| compound | method | volume of the conventional unit cell [Å³] | number of atoms in the cell | volume per atom [Å³] |
|---|---|---|---|---|
| CsCl-type PtZr | PET-OMat-S (machine-learned potential) | 37.77 | 2 | 18.88 |